DFT results

[DFT (r2SCAN)] Mg2 Mn1 O8 Ti3 [P213]: calculated min. direct gap = 0.34 eV